Within WC, GaIn₄P₄As (space group R3m) is found to have a cell volume V (hexagonal axes, 30 atoms) of 760.9 Å³ and a volume per atom of 25.36 Å³. Cd3Hg2S3Te2 (space group I-4m2) was studied in PET-MAD-S 1.6 (machine-learned potential), where its cell volume V equals 584.7 Å³, its number of atoms in the cell equals 20 and its volume per atom equals 29.23 Å³. Within DFT-PBEsol, K₂MgBrClI₂ (space group Immm) is found to have a cell volume V (14 atoms) of 461.9 Å³. Within rev-vdW-DF2, face-centered cubic thallium metal is found to have a cell volume V (4 atoms) of 121.2 Å³. zinc thiogallate (space group R3m) was studied in MACE-MPA-0+D3(BJ) (machine-learned potential), where its cell volume V (hexagonal axes) equals 417.4 Å³ and its number of atoms in the cell equals 21. Within DFT (LDA), FeCo₃ (space group Pm3̄m) is found to have a cell volume V of 40.69 Å³, a number of atoms in the cell of 4 and a volume per atom of 10.17 Å³. PbHg₃SSe₃ (space group P3m1) was studied in vdW-DF, where its cell volume V (8 atoms) equals 271.4 Å³ and its volume per atom equals 33.92 Å³. Within optPBE-vdW, tantalum disilicide (space group Fddd) is found to have a cell volume V of 361.9 Å³ and a number of formula units Z of 8. Within DFT-r2SCAN, Ca2PdCuP2 (space group P-6m2) is found to have a cell volume V of 115.1 Å³ and a number of formula units Z of 1. CaVSi (space group P4/nmm) was studied in MACE-MPA-0 (machine-learned potential), where its cell volume V (Z = 2) equals 126.4 Å³. Within AM05, gallium vanadate (space group C2/m) is found to have a cell volume V (Z = 4) of 273.7 Å³. Within DFT-r2SCAN, GaAl2N3 (space group I-4m2) is found to have a cell volume V of 128.9 Å³, a number of atoms in the cell of 12 and a volume per atom of 10.74 Å³.